{"formula": "orthorhombic Cu₄Ho₃Sn₄", "sg": "#71", "xc": "DFT-r2SCAN", "remark": "4f levels left out", "energy above the convex hull [meV/atom]": 10, "DOS(EF) [per eV per atom]": 0.19, "band-structure Sommerfeld coefficient γ_band [mJ/(mol K²)]": 5.0, "crystal density [g/cm^3]": 9.13, "energy of formation including the spin-orbit interaction [eV/atom]": -0.555}
{"formula": "tetragonal GaHf₂Pd₉", "sg": "#123", "xc": "DFT-r2SCAN", "energy above the convex hull [meV/atom]": 1, "E_coh [eV/atom]": 5.14, "DOS(EF) [per eV per atom]": 0.21, "band-structure Sommerfeld coefficient γ_band [mJ/(mol K²)]": 6.0, "crystal density [g/cm^3]": 12.42, "energy of formation including the spin-orbit interaction [eV/atom]": -0.766}
{"formula": "TiS5", "sg": "Cmcm", "xc": "r2SCAN+rVV10", "energy above the convex hull [meV/atom]": 103, "E_coh [eV/atom]": 4.05, "DOS(EF) [per eV per atom]": 0.005, "band-structure Sommerfeld coefficient γ_band [mJ/(mol K²)]": 0.066, "crystal density [g/cm^3]": 2.84}
{"formula": "La2Pt2Ge", "sg": "Immm", "xc": "DFT-r2SCAN", "energy above the convex hull [meV/atom]": 101, "E_coh [eV/atom]": 5.75, "DOS(EF) [per eV per atom]": 0.29, "band-structure Sommerfeld coefficient γ_band [mJ/(mol K²)]": 3.45, "crystal density [g/cm^3]": 10.82, "energy of formation including the spin-orbit interaction [eV/atom]": -1.108}
{"formula": "tetragonal Co₂NiPd", "sg": "#129", "xc": "DFT-r2SCAN", "energy above the convex hull [meV/atom]": 64, "E_coh [eV/atom]": 4.51, "DOS(EF) [per eV per atom]": 0.77, "band-structure Sommerfeld coefficient γ_band [mJ/(mol K²)]": 7.28, "crystal density [g/cm^3]": 9.91}
{"formula": "Mn2Rh5GeB2", "sg": "P4/mbm", "xc": "DFT-r2SCAN", "energy above the convex hull [meV/atom]": 0.0, "E_coh [eV/atom]": 5.57, "DOS(EF) [per eV per atom]": 0.19, "band-structure Sommerfeld coefficient γ_band [mJ/(mol K²)]": 4.5, "crystal density [g/cm^3]": 9.55}
{"formula": "tetragonal Al₄CuSc₅", "sg": "#123", "xc": "DFT-r2SCAN", "energy above the convex hull [meV/atom]": 24, "E_coh [eV/atom]": 4.27, "DOS(EF) [per eV per atom]": 0.53, "band-structure Sommerfeld coefficient γ_band [mJ/(mol K²)]": 12.4, "crystal density [g/cm^3]": 3.48}
{"formula": "Sr2PdH6", "sg": "I4/mmm", "xc": "DFT-r2SCAN", "energy above the convex hull [meV/atom]": 13, "E_coh [eV/atom]": 2.98, "DOS(EF) [per eV per atom]": 0.07, "band-structure Sommerfeld coefficient γ_band [mJ/(mol K²)]": 1.44, "crystal density [g/cm^3]": 4.58}